DFT results

GaTeCl (space group Pnnm), Mg on Ga's site, in the growth that favours it most / r2SCAN+rVV10 with HSE06 band edges (remark: further charges may be stable) / defect formation energy at the valence band maximum (q = 0) 2.12 eV / defect formation energy at the valence band maximum (q = -1) 3.06 eV
CuHg2AlSe4 (space group I-4), V on Cu's site, in the growth that favours it most / r2SCAN+rVV10 with HSE06 band edges (remark: further charges may be stable) / defect formation energy at the valence band maximum (q = +4) 1.07 eV / defect formation energy at the valence band maximum (q = +2) 0.26 eV / defect formation energy at the valence band maximum (q = +1) 0.99 eV
Rb2Bi2Se3O9F2 (space group No. 8), N(O), 2a site (0.94, 0, 0.42), most favorable growth conditions for the defect / r2SCAN with HSE06 band edges / defect formation energy at the valence band maximum (q = 0) 3.98 eV / defect formation energy at the valence band maximum (q = -1) 5.48 eV
parawollastonite (CaSiO3) (space group No. 14), H(i), under the most favorable growth conditions for the defect / r2SCAN with HSE06 band edges / defect formation energy at the valence band maximum (q = +1) -2.31 eV / defect formation energy at the valence band maximum (q = 0) 3.18 eV / defect formation energy at the valence band maximum (q = -1) 6.71 eV
Cs2TeI6 (space group Fm-3m), Tb on Te's site, in equilibrium with the phases into which the crystal would decompose / r2SCAN+rVV10 with HSE06 band edges (remark: further charges may be stable) / defect formation energy at the valence band maximum (q = +1) 1.35 eV / defect formation energy at the valence band maximum (q = 0) 0.74 eV / defect formation energy at the valence band maximum (q = -1) 1.48 eV